DFT results

Formula; Symmetry; Functional; Remark; Result
Zr32C31; Pm-3m; DFT-r2SCAN; -; "mean Bader atomic volume of zirconium 11.9 Å^3; mean Bader atomic volume of carbon 14.7 Å^3"
YSc2GaN; P4/mmm; DFT-r2SCAN; metallic, and in good metals electrons carry most of the heat; "bulk-to-shear modulus ratio 1.30; P-wave velocity V_P 6.79 km/s; shear wave velocity 4.18 km/s; mean sound speed 4.61 km/s; θ_D 521 K; theoretical minimum κ_L 1.2 W m⁻¹ K⁻¹"